Simulation summary

When ZrNb3 [P4/nmm, No. 129] is calculated with isotropic Eliashberg theory in PBEsol, the Tc (isotropic Migdal–Eliashberg) is 17.8 K. In the lab, Nb0.75Zr0.25 (β solid solution, Im-3m) shows a superconducting temperature of 11.2 K (quenched, before annealing). When CaZn3O4 [Pm, No. 6] is calculated with r²SCAN, the D_calc is 4.79 g/cm^3, the energy above the convex hull of competing phases is 85 meV per atom and the E_coh is 4.18 eV/atom. We ran r²SCAN on FeSbTe [P21/c] (no spin) and found that its D_calc is 8.29 g/cm^3 and its E_coh is 3.13 eV/atom. When FeSbTe (arsenopyrite type, P21/c) is measured, the density is 7.97 g/cm³ (298 K, X-ray density). We ran HSE on CsKPtP2 [Cmcm] and found that its calculated lowest direct bandgap is 1.61 eV.